DFT results

Crystal	Symmetry	Case	Theory	Result	expt.
IrMn2V	Fm-3m	-	r²SCAN + spin-orbit coupling	mL(V) with spins along the a direction -0.003 Bohr magnetons; mL(Mn) with spins along the a direction 0.046 Bohr magnetons; mL(Ir) with spins along the a direction -0.051 Bohr magnetons	-
AlRhSc2	P4/mmm	-	r2SCAN meta-GGA	volume per atom 17.9 Å3/atom	-
K2SnSi6O15	P-1	-	r2SCAN meta-GGA	minimum Si–O interatomic distance 1.58 Å; minimum Sn–O interatomic distance 2.03 Å; minimum K–O interatomic distance 2.74 Å	-
ScAgP2S6	P-31c	holes	r²SCAN + spin-orbit coupling	Seebeck coefficient (1e+18 cm⁻³ doping, 900 K) 833 uV/K; Seebeck coefficient (1e+19 cm⁻³ doping, 900 K) 634 uV/K; Seebeck coefficient (1e+20 cm⁻³ doping, 900 K) 436 uV/K; Seebeck coefficient (1e+21 cm⁻³ doping, 900 K) 237 uV/K	-
SnAu2Te3	P-3m1	-	r²SCAN+rVV10	density of states at the Fermi energy including spin-orbit interaction 0.40 per eV per atom	-
W2ZrB4	Immm	-	r2SCAN meta-GGA	D(EF) 0.28 per eV per atom	-
SnPdSe2	Pmn2_1	-	r²SCAN+rVV10	magnetization M 0.00 μB per atom	-
SrRh6SiAs3	P-6m2	-	r2SCAN meta-GGA	phonon energy at which the cumulative resistivity at 77 K reaches 50% of its total 16 meV	-
MnRhAs	P-62m	spins 120° order	AM05	magnetization M 0.00 μB per atom	-
InCuPtZr	F-43m	-	r2SCAN meta-GGA	G-modulus 40.4 GPa; Young's modulus E 112 GPa; Poisson ratio 0.38; mass density 11.2 g/cm^3; bulk modulus (K) 156 GPa; elastic anisotropy (universal index) 3.5	-
BeV2Si3 (001) surface	C222_1	-	r2SCAN meta-GGA	specific surface energy 2.21 J/m^2	-
m-Ni4B3	-	-	r2SCAN meta-GGA	G-modulus 101 GPa; Young's modulus E 266 GPa; Poisson ratio 0.31; mass density 7.60 g/cm^3; bulk modulus (K) 227 GPa; elastic anisotropy (universal index) 0.63	density 7.43 g/cm³ (monoclinic, theoretical density from lattice)
SrGa2Sn	Pnma	119Sn Mössbauer spectrum	r2SCAN meta-GGA	Sn Mössbauer isomer shift with respect to CaSnO3 or SnO2 2.17 mm/s; Sn Mössbauer ΔEQ -0.85 mm/s; EFG tensor eigenvalue Vzz for Sn 10.1 ×10²¹ V/m²; quadrupole asymmetry parameter for tin 0.33	-
Au2Ni2La5	Cmce	-	r2SCAN meta-GGA	mean net atomic charge of La from Bader analysis 1.19 e; mean net atomic charge of Ni from Bader analysis -1.41 e; mean net atomic charge of Au from Bader analysis -1.57 e	-
GaPt2Zr2 (010) surface	C2/c	5.6 Å film	r2SCAN meta-GGA	vacuum work function 3.77 eV	-
GaNi2Se2S	Cc	-	r2SCAN meta-GGA	D(EF) 0.096 per eV per atom	-